{"compound": "HfTi₈", "space_group": "I4/mmm, #139", "method": "r2SCAN", "energy of formation [eV per atom]": 0.10}
{"compound": "TiSiTaC₃", "space_group": "Imm2, #44", "method": "SevenNet-l3i5 (machine-learned potential)", "remark": "without LO-TO splitting", "top optical phonon [cm⁻¹]": 684}
{"compound": "PtBi/4H-SiC(0001̄) contact", "method": "r²SCAN with HSE06 band edges", "remark": "this method failed its lab check", "electron barrier [eV]": 1.28, "hole barrier [eV]": 1.86}
{"compound": "P-3m1 SnS2(0001) on R-3m Bi2Se3(0001), fit 2", "method": "r²SCAN+rVV10", "work of separation [J/m²]": 0.223, "shortest distance across [Å]": 3.40, "interface dipole [eV]": 0.0179}